DFT results

Task: estimate the r2SCAN+rVV10 result for triclinic BiAs$_{2}$S$_{4}$ (#1).
Answer: second-order elastic constant C$_{24}$ -4.8 GPa, second-order elastic constant C$_{25}$ 3.2 GPa, second-order elastic constant C$_{26}$ -1.1 GPa, second-order elastic constant C$_{34}$ -6.0 GPa, second-order elastic constant C$_{35}$ 10.2 GPa and second-order elastic constant C$_{36}$ 1.3 GPa

Task: estimate the r²SCAN result for NiPd2Cu6 (C2/m).
Answer: second-order elastic constant C$_{44}$ 91.3 GPa, second-order elastic constant C$_{55}$ 85.7 GPa, second-order elastic constant C$_{66}$ 90.3 GPa, second-order elastic constant C$_{15}$ -1.1 GPa, second-order elastic constant C$_{25}$ 3.7 GPa and second-order elastic constant C$_{35}$ -2.1 GPa

Q: What does r²SCAN give for Sc2FeZnC (P4/mmm)?
A: The second-order elastic constant C$_{11}$ is 255 GPa, the second-order elastic constant C$_{12}$ is 28.4 GPa, the second-order elastic constant C$_{13}$ is 41.7 GPa, the second-order elastic constant C$_{33}$ is 284 GPa, the second-order elastic constant C$_{44}$ is 67.1 GPa and the second-order elastic constant C$_{66}$ is 47.1 GPa.

Task: estimate the r²SCAN result for hexagonal Zr$_{6}$NiBi$_{2}$ (#189).
Answer: second-order elastic constant C$_{11}$ 192 GPa, second-order elastic constant C$_{12}$ 78.9 GPa, second-order elastic constant C$_{13}$ 78.1 GPa, second-order elastic constant C$_{33}$ 159 GPa and second-order elastic constant C$_{44}$ 73.9 GPa

Q: What does r2SCAN+rVV10 give for C6H2K2N2O4 (Pnma)?
A: The second-order elastic constant C$_{44}$ is 11.7 GPa, the second-order elastic constant C$_{55}$ is -0.4 GPa and the second-order elastic constant C$_{66}$ is 5.6 GPa.

Q: What does r²SCAN give for LaMg4Ga2 (Cmmm)?
A: The second-order elastic constant C$_{11}$ is 87.4 GPa, the second-order elastic constant C$_{12}$ is 34.0 GPa, the second-order elastic constant C$_{13}$ is 37.4 GPa, the second-order elastic constant C$_{22}$ is 80.0 GPa, the second-order elastic constant C$_{23}$ is 36.4 GPa and the second-order elastic constant C$_{33}$ is 84.2 GPa.

Q: What does r2SCAN+rVV10 give for fibrous red P (P-1)?
A: The second-order elastic constant C$_{24}$ is -5.0 GPa, the second-order elastic constant C$_{25}$ is -0.3 GPa, the second-order elastic constant C$_{26}$ is 46.6 GPa, the second-order elastic constant C$_{34}$ is 2.7 GPa, the second-order elastic constant C$_{35}$ is -2.9 GPa and the second-order elastic constant C$_{36}$ is 1.2 GPa.

Task: estimate the r²SCAN result for triclinic K$_{2}$S$_{2}$O$_{8}$ (#2).
Answer: second-order elastic constant C$_{11}$ 43.4 GPa, second-order elastic constant C$_{12}$ 18.9 GPa, second-order elastic constant C$_{13}$ 15.4 GPa, second-order elastic constant C$_{22}$ 25.0 GPa, second-order elastic constant C$_{23}$ 14.0 GPa and second-order elastic constant C$_{33}$ 55.1 GPa